First-principles data

formula; space group; functional; remark; result
LuMn2Sn2; I4/mmm; MACE-MPA-0 (machine-learned potential); "not the ground state; doubtful: it relaxed to a cell whose proportions differ from the given one's by over 8%"; "unit cell volume 203.2 Å³; number of formula units Z 2"
lead tin selenide (PbSn5Se6); C2/m; HSE03; -; "unit cell volume 662.9 Å³; number of atoms in the cell 24"
PtCuGaIn intermetallic; F-43m; PBEsol; -; unit cell volume (16 atoms) 249.9 Å³
YGaSi2O7; C2; r2SCAN; -; "unit cell volume 250.1 Å³; number of formula units Z 2"